First-principles data

## Zn$_{4}$SSe$_{3}$ in I-42m
Stillinger-Weber (force field) results
unit cell volume: 353.4 Å³
number of formula units Z: 2
volume per atom: 22.09 Å³

## V$_{3}$W$_{2}$ in P4$_{2}$/mnm
r²SCAN results
unit cell volume: 435.0 Å³
number of atoms in the cell: 30

## TaVN$_{2}$ in P3m1
GGA-PBE results
unit cell volume (4 atoms): 47.81 Å³
volume per atom: 11.95 Å³

## TiNb$_{3}$C$_{2}$P$_{2}$ in P3m1
r²SCAN results
unit cell volume: 106.9 Å³
number of atoms in the cell: 8

## IrNi$_{4}$ in I4/m
PET-OMat-S (machine-learned potential) results
unit cell volume (10 atoms): 115.8 Å³
volume per atom: 11.58 Å³

## Ba2In2O5 in Ima2
r²SCAN results
unit cell volume: 613.4 Å³
number of formula units Z: 4

## TiCu in P-6m2
BLYP results
unit cell volume: 29.97 Å³
number of formula units Z: 1

## LiPdIn2 in Fm-3m
vdW-DF results
unit cell volume (Z = 4): 317.8 Å³